Computed values

SnGe (#186) was studied in PET-OMAD-S (machine-learned potential), where its conventional cell volume equals 114.0 Å³, its number of formula units Z equals 2 and its volume per atom equals 28.51 Å³.